DFT results

With r²SCAN, harmonic, at constant volume, we obtain for Y$_5$AlSi$_6$O$_{21}$ [C2, No. 5] a harmonic phonon specific heat C$_{ph}$ at 298 K using the r2SCAN functional of 551 J/(mol K). With DFT (r2SCAN), we obtain for intermetallic Co$_2$Ni$_5$Pd$_4$ [C2/m, No. 12] an energy above the ground-state hull of 48 meV/atom, a cohesive energy E$_c$ of 4.44 eV atom⁻¹, an electronic DOS g(E$_F$) of 0.90 per eV per atom, a γ$_{band}$ of 23.3 mJ/(mol K²) and a density ρ of 10.26 g cm⁻³.